formula; space group; case; theory; result; observed
HgGeS; Pmmn; -; HSE06+SOC; "undoped conductivity over relaxation time (300 K) 36 ×10¹⁸ per Ω m s; undoped conductivity over relaxation time (600 K) 39 ×10¹⁸ per Ω m s; undoped conductivity over relaxation time (900 K) 44 ×10¹⁸ per Ω m s"; -
orthorhombic La2InAl; Imm2; -; r2SCAN; "colour CIELAB (L*) 83; colour CIELAB (a*) 0.00; colour CIELAB (b*) 1; colour CIELAB (C*) 1"; -
tetragonal Mg14ZnFeO16; P4/mmm; -; r²SCAN+U; "vibrational free energy (50 K) 71 meV/atom; vibrational free energy (100 K) 71 meV/atom; vibrational free energy (200 K) 66 meV/atom; vibrational free energy (298 K) 55 meV/atom; vibrational free energy (600 K) -16 meV/atom; vibrational free energy (1000 K) -165 meV/atom"; -
orthorhombic Ta2FeCoPt4; Cmmm; -; r2SCAN; "density 17.73 g/cm³; mean distance to the nearest neighbour 2.720 Å; lattice constant a 5.452 Å; lattice constant b 7.916 Å; lattice constant c 5.456 Å; mean distance from the Pt site to its 12 nearest neighbours 2.751 Å"; -
tetragonal Li5CuO2S; P4/mmm; -; r2SCAN; "energy above hull 64 meV/atom; cohesive energy 3.83 eV/atom; density 2.42 g/cm³"; -
AgLaPdPtAl2; P2/c; 2 + 2 superlattice; N12; energy of formation -0.7 eV per atom; -
monoclinic RbKO2; C2/m; superlattice with 2/2 periodicity; HSE06; median energy of the optical transitions 11.90 eV; -
rhombohedral V3Mo3Ge2; R32; -; r2SCAN; "mean Bader basin volume (V) 10.5 Å³; mean Bader basin volume (Mo) 16.1 Å³; mean Bader basin volume (Ge) 16.4 Å³"; -
gamma′-tetrairon nitride; -; -; BLYP; spin moment of Fe 2.96 μB; ordered moment = 2.98 μB (E2_1 cubic, for Fe, 1a site)
Mn4Ni15Ga; P4/mmm; -; r2SCAN; states at the Fermi level 0.46 per eV per atom; -
orthorhombic NbMnP; Pnma; -; PBEsol; "density 7.76 g/cm³; states at Fermi level 0.72 per eV per atom"; -
Li4GdOsO6; C2; -; r²SCAN shifted to the HSE06 gap; "refractive index at long wavelengths 2.05; electronic permittivity 4.19; refractive index at 589 nm 2.12; birefringence at long wavelengths 0.086; birefringence at 589 nm 0.086; Abbe number 17"; -